Computed values

DFT (PBEsol) gives La1 Na1 O6 Ti2 (P4/mmm, tetragonal) a cell volume V (10 atoms) of 115.6 Å³ and a volume per atom of 11.56 Å³. PBE+U gives Li4VCr3O8 (C2) a conventional cell volume (32 atoms) of 295.7 Å³.